{"compound": "trigonal LaAuSb", "space_group": "P3m1", "method": "PET-MAD-S 1.6 (machine-learned potential)", "lowest q = 0 optical phonon frequency ν_opt (minus sign if imaginary) [cm⁻¹]": 66.98}